DFT results

Al2As4SiZn in #17 / DFT-HSE06 / unit cell volume (16 atoms) 356.6 Å³